Within DFT-r2SCAN, a silicon–vacancy defect pair (SiGa–VO) in beta-gallium(III) oxide (space group #12) is found to have a metastable charge-state transition level (+2/+1) referenced to the VBM of 1.19 eV.

Within DFT-r2SCAN, CaSr₂F₆ (space group #71) (temp. 600 K) is found to have a frequency at 50% cumulative lattice thermal conductivity of 68 cm⁻¹ and a frequency at 90% cumulative lattice thermal conductivity of 221 cm⁻¹.

Hf₈ON₂ (space group #12) was studied in DFT-r2SCAN, where its CIELAB lightness L* equals 74, its a* (CIELAB colour) equals 0.00, its CIELAB b* (+ yellow, − blue) equals 2 and its C* equals 2.

Within r²SCAN+U+rVV10, ReMoRbO₇ (space group #36) is found to have a calculated density of 5.36 g/cm³ and a formation energy ΔEcp relative to the most competing phases of 31 meV atom⁻¹.